Crystal & Symmetry & Case & Theory & Remark & Result \\
\hline
Ca$_{2}$NiRhSn$_{2}$ & Pmc2$_{1}$ & - & r2SCAN meta-GGA & - & atomic volume 21.3 Å³/atom \\
amorphous O$_{0.6667}$Hf$_{0.3333}$ & - & Pt$_{Hf}$, mean of the individual site values & HSE06 hybrid DFT & this method failed its lab check; a learned potential made the glass & defect U_eff, charge state 0 1.95 eV; defect U_eff, charge state -1 -0.57 eV; defect U_eff, charge state -2 1.89 eV; defect U_eff, charge state -3 -0.55 eV \\
Ni$_{4}$GeSi$_{3}$ & P2$_{1}$/m & Ge 3d core level, reference: germanium, in space group 227 & r2SCAN meta-GGA & - & core-level binding energy referenced to the Fermi level 29.06 eV; chemical shift of the core level -0.30 eV; initial-state shift 0.05 eV; final-state relaxation component of ΔBE -0.34 eV \\
BaZn$_{13}$ & Fm$\bar{3}$c & - & r2SCAN meta-GGA & - & bare conduction-electron plasma energy E$_{p}$ 3.56 eV; first (lowest) plasmon energy 11.14 eV; LSPR quality factor −ε′/ε″ (λ = 633 nm) 0.21; α$_{s}$ (opaque sample) 32 %; daylight transmittance of a 10 nm film 11 %; mean ε2 over 800–2500 nm (interband only, no Drude term) 56 \\
Y$_{2}$O$_{2}$(CN$_{2}$) & P$\bar{3}$m1 & - & r2SCAN+rVV10 & - & atomic volume 13.8 Å³/atom \\
Cs$_{4}$Ag$_{3}$SrF$_{12}$ & Im$\bar{3}$m & - & r2SCAN meta-GGA & - & Ag 4d projected DOS at the Fermi level (states/eV per Ag atom) 0.47; Sr 4d projected DOS at the Fermi level (states/eV per Sr atom) 0.010; F 2p projected DOS at the Fermi level (states/eV per F atom) 0.076 \\
Zr$_{2}$Cd$_{3}$ & P4/nmm & with the lattice vectors of Zr$_{2}$Au$_{3}$ & MACE-MPA-0 (machine-learned potential) & - & lowest zone-center optical phonon frequency (negative if imaginary) 26.99 cm^-1 \\
IrCo$_{4}$Ni$_{3}$ & P3m1 & - & vdW-DF & - & electronic density of states near the Fermi level (within about 0.2 eV) 1.249 states/eV per atom; spin polarization ratio near the Fermi energy -51.28 %; largest atomic spin magnetic moment 1.654 μ_B \\
CeB4 & P4/mbm & - & RPBE & - & spin contribution to the Ce magnetic moment 0.00 μ_B \\
Ba$_{5}$Sr$_{6}$Ca & Immm & - & r2SCAN meta-GGA & - & ρ 2.91 g/cm³ \\
1L-ZrSeS/1L-PdSe$_{2}$ & - & - & r2SCAN+rVV10 with HSE06 band edges & - & conduction-band offset (top layer minus the bottom layer) -1.080 eV \\
SrNi$_{2}$F$_{6}$ (10$\bar{1}$0) & P$\bar{3}$1m & terminated by half a layer of SrF$_{2}$ over Ni, from the bulk band edges & HSE06 hybrid DFT & - & conduction band minimum below the vacuum level 1.31 eV \\